First-principles data

Task: estimate the r²SCAN+rVV10 result for MgHgSn2As4 (I-4) (at 600 K).
Answer: median free path (heat carriers) 25 nm, median speed (heat carriers) 1.6 km/s and median lifetime (heat carriers) 17 ps

Q: What does r2SCAN give for Er2Si2O7 (P21/c) (at 600 K)?
A: The median free path (heat carriers) is 25 nm, the median speed (heat carriers) is 2.9 km/s and the median lifetime (heat carriers) is 7.2 ps.

Q: What does r2SCAN give for RbNaTiO3 (C2/c) (at 600 K)?
A: The median free path (heat carriers) is 2.9 nm, the median speed (heat carriers) is 2.9 km/s and the median lifetime (heat carriers) is 1.3 ps.

Task: estimate the r2SCAN result for CuSbO3F (P-1) (at 300 K).
Answer: median free path (heat carriers) 47 nm, median speed (heat carriers) 3.0 km/s and median lifetime (heat carriers) 13 ps

Q: What does r2SCAN give for RbCuGaF6 (C2) (at 300 K)?
A: The median free path (heat carriers) is 7.8 nm, the median speed (heat carriers) is 1.9 km/s and the median lifetime (heat carriers) is 3.9 ps.

Task: estimate the r2SCAN result for alpha-TaO(PO4) (at 600 K).
Answer: median free path (heat carriers) 12 nm, median speed (heat carriers) 3.1 km/s and median lifetime (heat carriers) 3.4 ps

Q: What does r²SCAN+U give for CaMnSiO4 (Pnma) (at 300 K)?
A: The median free path (heat carriers) is 34 nm, the median speed (heat carriers) is 3.4 km/s and the median lifetime (heat carriers) is 8.8 ps.

Task: estimate the r2SCAN result for Gd2ZrO5 (Cmcm) (at 300 K).
Answer: median free path (heat carriers) 61 nm, median speed (heat carriers) 2.9 km/s and median lifetime (heat carriers) 18 ps